DFT results

formula, space group, case, method, result
Ba3Mn2V4O14F2, C2/m, at 300 K, r2SCAN+U, "κL along a 1.4 W m⁻¹ K⁻¹; b-axis lattice thermal conductivity 2.3 W m⁻¹ K⁻¹; κL,c 1.6 W m⁻¹ K⁻¹"
tetragonal NdCuOTe, P4/nmm, mobile electrons, r2SCAN+SOC, "S (600 K, doping 1e+18 cm⁻³) -707 μV/K; S (600 K, doping 1e+19 cm⁻³) -509 μV/K; S (600 K, doping 1e+20 cm⁻³) -312 μV/K; S (600 K, doping 1e+21 cm⁻³) -130 μV/K"